LaYCu2O2Te2 (space group P4mm), neutral Cu-on-Y antisite, 32-atom cell by r²SCAN (remark: doubtful) → total spin moment per cell 0.321 μ_B, highest spin magnetic moment among all atomic sites 0.245 μ_B
Sr2Nb2O7 (space group C2/m), neutral Nb vacancy, 33-atom cell by r²SCAN → total spin moment per cell 3 μ_B, highest spin magnetic moment among all atomic sites 0.801 μ_B
Rb4SeTe (space group R-3m), neutral Rb vacancy (4-fold site), 24-atom cell by HLE16 → total spin moment per cell 1.001 μ_B, highest spin magnetic moment among all atomic sites 0.144 μ_B
La3Y2LuO9 (space group P3m1), neutral Y vacancy (site 1 of 2), 30-atom cell by GGA-PBEsol (remark: doubtful: the moment doesn't fit the electron count, so bands are partly filled on this k-mesh) → total spin moment per cell 1.262 μ_B, highest spin magnetic moment among all atomic sites 0.421 μ_B
CaO6Rh2 (space group P-31m), neutral interstitial Rh (Rh_i), supercell size: 27 atoms by HSEsol → total spin moment per cell 9 μ_B, highest spin magnetic moment among all atomic sites 0.895 μ_B
silica (space group C2/c), vanadium at the Si position (site 1 of 2), doped with 8.33% vanadium by GGA-PBEsol → total spin moment per cell 1 μ_B, highest spin magnetic moment among all atomic sites 0.749 μ_B
CrF6La (space group Fm-3m), Cl at the F position (Cl_F), site fraction 1/24 by GGA-PBEsol → total spin moment per cell 12 μ_B, highest spin magnetic moment among all atomic sites 2.484 μ_B
CrN7Zr6 (space group R-3m), neutral antisite Cr on the Zr sublattice (Cr_Zr) (site 3 of 3), supercell size: 42 atoms by HSE12s (remark: doubtful) → total spin moment per cell 10.26 μ_B